| crystal | symmetry | method | result | expt. |
|---|---|---|---|---|
| NaClF4 | I4/mcm | r2SCAN meta-GGA | mass density 2.82 g/cm³; ΔE vs. competing phases -55 meV/atom; atomization energy per atom 2.47 eV per atom | - |
| cubic HfZrMo<sub>4</sub> | F-43m | r2SCAN meta-GGA | mass density 9.99 g/cm³; ΔE vs. competing phases 1 meV/atom; atomization energy per atom 5.91 eV per atom; N(E<sub>F</sub>) 0.49 per eV per atom | - |
| cubic TiAuNiAl | F-43m | r2SCAN meta-GGA | mass density 9.418 g/cm³; average nearest-neighbor distance ⟨d<sub>NN</sub>⟩ 2.665 Å; lattice parameter along the a axis 6.154 Å; average Au-site bond length (8 nearest neighbors) 2.665 Å | - |
| a-Ge–As–Te (13 at.% Ge, 33 at.% As and 54 at.% Te) | - | a learned potential | ρ 5.220 g/cm³; atomic number density ρ<sub>0</sub> 30.500 atoms/nm³; mean number of nearest neighbours per atom 2.685 | - |
| tetragonal Zr<sub>5</sub>TiSi<sub>4</sub> | P4/m | r2SCAN meta-GGA | mass density 5.619 g/cm³; average nearest-neighbor distance ⟨d<sub>NN</sub>⟩ 2.624 Å; lattice parameter along the a axis 6.988 Å; cell parameter along the c axis 3.730 Å; average Ti-site bond length (4 nearest neighbors) 2.742 Å | - |
| TaBe3 | R-3m | r2SCAN meta-GGA | mass density 8.32 g/cm³; ΔE vs. competing phases -47 meV/atom; atomization energy per atom 5.10 eV per atom; N(E<sub>F</sub>) 0.25 per eV per atom | density = 8.345 g/cm³ (X-ray density) |
| Ge2MoTe4 | C2/m | r2SCAN meta-GGA | mass density 6.092 g/cm³; average nearest-neighbor distance ⟨d<sub>NN</sub>⟩ 2.684 Å; lattice parameter along the a axis 16.88 Å; lattice parameter b 3.563 Å; cell parameter along the c axis 7.599 Å; β (conventional cell) 116.3 ° | - |
| trigonal VTa<sub>4</sub>HfC<sub>6</sub> | P-3m1 | r2SCAN meta-GGA | mass density 12.93 g/cm³; average nearest-neighbor distance ⟨d<sub>NN</sub>⟩ 2.208 Å; lattice parameter along the a axis 3.148 Å; cell parameter along the c axis 15.34 Å; average Hf-site bond length (6 nearest neighbors) 2.284 Å | - |
| orthorhombic ZnMnAlS<sub>4</sub> | Imma | r2SCAN meta-GGA | mass density 3.60 g/cm³ | - |
| silver subfluoride (Ag2F) | P-3m1 | rev-vdW-DF2 | mass density 8.71 g/cm³; ΔE vs. competing phases -31 meV/atom; N(E<sub>F</sub>) 0.12 per eV per atom | density = 8.57 g/cm³ |
| rhombohedral CoAl<sub>3</sub>O<sub>6</sub> | R3 | r²SCAN+U | mass density 4.60 g/cm³; ΔE vs. competing phases 23 meV/atom | - |
| half-Heusler HfNiSn | F-43m | r2SCAN meta-GGA | mass density 10.57 g/cm³; ΔE vs. competing phases -197 meV/atom; atomization energy per atom 5.45 eV per atom | density = 10.5 g/cm³ (AgAsMg type, powder, X-ray density) |